Calculated properties

PBEsol run on ThScB4 (P6/mmm, hexagonal) finished: cell volume = 68.40 Å³, number of formula units Z = 1, volume per atom = 11.40 Å³
PET-MAD-S 1.6 (machine-learned potential) run on orthorhombic La2Ti2O7 (Cmc2_1, orthorhombic) finished: unit cell volume = 556.6 Å³, number of atoms in the cell = 44, volume per atom = 12.65 Å³